Computed values

According to r2SCAN, NaAlPo2 in I-42d has a ρ of 5.26 g/cm3, a decomposition energy (negative if stable) of 15 meV/atom and a cohesive energy of 2.84 eV/atom. At the r2SCAN+U level, Ni2AgAsO6 in R3, no. 146 shows a single-crystal elastic constant C15 of 9.7 GPa. According to r2SCAN, AgMgBaGe2 in I-4m2, no. 119 has an interband ε_2 at 0.5 eV of 11, an interband ε_2 at 0.75 eV of 14, an interband ε_2 at 1 eV of 11, an interband ε_2 at 1.25 eV of 11, an interband ε_2 at 1.5 eV of 18 and an interband ε_2 at 2 eV of 13. According to r2SCAN+rVV10, UFr2S3 in C2/m, no. 12 has a magnetic moment of 0.3 μB per atom.